We ran r2SCAN on Na3VOS3 (Cmc21) and found that its C_V at 50 K is 51.2 J/(mol K), its C_V at 100 K is 108.0 J/(mol K), its C_V at 200 K is 156.0 J/(mol K), its C_V at 298 K is 174.4 J/(mol K), its C_V at 600 K is 192.0 J/(mol K) and its C_V at 1000 K is 196.8 J/(mol K).